First-principles data

In1 Mg3 Pd4 in I4/mmm, no. 139 | r²SCAN | optical reflectivity R at 450 nm 44 % | optical reflectivity R at 550 nm 59 % | optical reflectivity R at 633 nm 71 % | optical reflectivity R at 650 nm 74 %
Mg5ZnSn4 in P4/mmm | r²SCAN | optical reflectivity R at 450 nm 76 % | optical reflectivity R at 550 nm 83 % | optical reflectivity R at 633 nm 85 % | optical reflectivity R at 650 nm 86 %
Ni1 P1 Tm1 in P63/mmc, no. 194 | r²SCAN | optical reflectivity R at 450 nm 30 % | optical reflectivity R at 550 nm 45 % | optical reflectivity R at 633 nm 52 % | optical reflectivity R at 650 nm 51 %
O2 Ta3 in Aem2, no. 39 | r²SCAN | optical reflectivity R at 450 nm 45 % | optical reflectivity R at 550 nm 50 % | optical reflectivity R at 633 nm 51 % | optical reflectivity R at 650 nm 51 %
Ni2CuAl in P4/mmm | r²SCAN | optical reflectivity R at 450 nm 54 % | optical reflectivity R at 550 nm 59 % | optical reflectivity R at 633 nm 63 % | optical reflectivity R at 650 nm 64 %
As3 Ba2 P1 Pd4 in P-4m2, no. 115 | r²SCAN | optical reflectivity R at 450 nm 22 % | optical reflectivity R at 550 nm 46 % | optical reflectivity R at 633 nm 57 % | optical reflectivity R at 650 nm 59 %
Ba2 Ga3 Ge4 In1 in P-4m2, no. 115 | r²SCAN | optical reflectivity R at 450 nm 60 % | optical reflectivity R at 550 nm 56 % | optical reflectivity R at 633 nm 54 % | optical reflectivity R at 650 nm 54 %
MoSi2-type FeAl2 in I4/mmm, no. 139 | r²SCAN | optical reflectivity R at 450 nm 54 % | optical reflectivity R at 550 nm 54 % | optical reflectivity R at 633 nm 52 % | optical reflectivity R at 650 nm 52 %